Formula  Space group  Case  Functional  a-axis lattice constant [Å]  Unit-cell parameter b [Å]  Unit-cell edge length c [Å]  ρ [g/cm3]  Mean NN distance [Å]  Distance from phosphorus to the closest atom in its first coordination shell [Å]
Ga₅P₃As₂  C2, #5  -1% biaxial strain parallel to (010)  r2SCAN meta-GGA  12.25  5.580  8.663  4.689  2.370  2.354